Calculated properties

## ordered In₀.₂Al₀.₈Sb₀.₄P₀.₆ [Cm, No. 8]
SevenNet-l3i5 (machine-learned potential) results
energy of formation: -0.4 eV per atom

## Ru₂HfIn [P4/mmm, No. 123]
DFT-r2SCAN results
energy of formation: -0.5 eV per atom